First-principles data

Task: estimate the r2SCAN+rVV10 result for monoclinic Cs2TlTeSe (P2_1/m, No. 11).
Answer: formation enthalpy -0.99 eV atom⁻¹

Task: estimate the r2SCAN+rVV10 result for triclinic ordered In0.125Al0.875Si2O6 (P1, No. 1).
Answer: formation enthalpy -2.83 eV atom⁻¹